DFT results

NaVWCl6 (P-31c) / r2SCAN+U+rVV10 / unit-cell volume 433.4 Å³ / number of atoms in the cell 18 / volume per atom 24.08 Å³
Li2Ga2SiGe (P-4m2) / r2SCAN meta-GGA / unit-cell volume 103.4 Å³ / number of atoms in the cell 6
KYSSe (R3m) / PET-OMAD-S+D3(BJ) (machine-learned potential) / unit cell volume (hexagonal axes) 303.6 Å³ / number of atoms in the cell 12
Mo5Fe (C2/m) / GGA-PBEsol / cell volume V 176.6 Å³ / number of atoms in the cell 12
Ru3CuAl2 (P4/mmm) / optB86b-vdW / unit cell volume (Z = 1) 79.04 Å³
Ga3NPAs (P3m1) / GGA-PBEsol / unit cell volume 107.3 Å³ / number of formula units Z 1 / volume per atom 17.88 Å³
D019 yttrium trialuminide / r2SCAN meta-GGA / cell volume (8 atoms) 157.0 Å³
SbS2 (R-3m) / r2SCAN meta-GGA / volume of the unit cell (hexagonal axes, Z = 3) 217.3 Å³